First-principles data

DFT-PBE predicts that Cs2AgYBr6 [Fm-3m, No. 225] has a volume of the conventional unit cell of 1480 Å³ and a number of atoms in the cell of 40.

DFT-PBEsol gives titanium(III) nitride [P63/mmc, No. 194] a volume of the conventional unit cell (8 atoms) of 76.95 Å³.

DFT-PBEsol gives ZrCrB4 [Cmmm, No. 65] a volume of the conventional unit cell of 212.2 Å³, a number of atoms in the cell of 24 and a volume per atom of 8.840 Å³.

MACE-MPA-0 (machine-learned potential) gives FeCo4AgGa2 [P4/mmm, No. 123] a volume of the conventional unit cell of 100.6 Å³ and a number of formula units Z of 1.

DFT-r2SCAN predicts that Mn4GeS2 [I4/mmm, No. 139] has a volume of the conventional unit cell of 271.6 Å³ and a number of formula units Z of 2.

vdW-DF3-opt1 gives Tl4Au4Se2TeS [Imm2, No. 44] a volume of the conventional unit cell of 672.9 Å³, a number of atoms in the cell of 24 and a volume per atom of 28.04 Å³.

SevenNet-l3i5 (machine-learned potential) predicts that HgZnO2 [R3m, No. 160] has a volume of the conventional unit cell (hexagonal axes) of 182.7 Å³, a number of formula units Z of 3 and a volume per atom of 15.22 Å³.

PET-OMat-S (machine-learned potential) gives Mn2OS [P-4m2, No. 115] a volume of the conventional unit cell of 72.55 Å³ and a number of formula units Z of 1.

MS2 gives cotunnite (plumbous chloride) a volume of the conventional unit cell (12 atoms) of 316.9 Å³.

DFT-HSE06 gives Na12Nb4O15(O2) [Cm, No. 8] a volume of the conventional unit cell of 813.1 Å³ and a number of formula units Z of 2.

DFT-r2SCAN gives In5AlN3As3 [P3m1, No. 156] a volume of the conventional unit cell (Z = 1) of 246.6 Å³.

PET-OMat-S (machine-learned potential) predicts that ZrNi5 [Cmmm] has a volume of the conventional unit cell (12 atoms) of 147.8 Å³ and a volume per atom of 12.31 Å³.